We ran r2SCAN+rVV10 on defect chalcopyrite ZnIn2Te4 (at 600 K) and found that its phonon thermal conductivity is 1.7 W/(m K), its κL (isotopically pure) is 1.7 W/(m K), its κ_lat (grain size 100 nm) is 1.2 W/(m K), its lattice thermal diffusivity (D_lat) is 1.3 mm²/s, its volumetric heat capacity at constant volume is 1.23 MJ/(m³ K) and its Cv-weighted anharmonic phonon linewidth as % of frequency is 2.6.